Calculated properties

## ZnGa<sub>2</sub>SnAs<sub>4</sub> [I-42m, No. 121]
HSE06 results
calculated band gap: 0.96 eV

## ScMnSb [P-62m, No. 189]
r²SCAN results
calculated band gap: 0.00 eV

## SrSnN<sub>2</sub> [Pbca, No. 61]
HSE06 results
calculated band gap: 2.28 eV

## Ca<sub>3</sub>SbCl<sub>9</sub> [Pm-3m, No. 221]
DD-RSH-CAM with spin-orbit coupling results
calculated band gap: 3.98 eV

## Mg<sub>7</sub>Ni<sub>5</sub>O<sub>9</sub>(OH)<sub>3</sub>F<sub>3</sub> [P3m1, No. 156]
r2SCAN+U results
calculated band gap: 2.13 eV

## GeSi<sub>2</sub>O<sub>6</sub> [C2, No. 5], on the lattice of SnSi2O6
HSE06@PBE results
calculated band gap: 6.21 eV

## Hf<sub>2</sub>TiCo<sub>4</sub>Sn [I4/mmm, No. 139]
r²SCAN results
calculated band gap: 0.00 eV

## K2PdBrF3 [Amm2]
HSE06 results
calculated band gap: 2.57 eV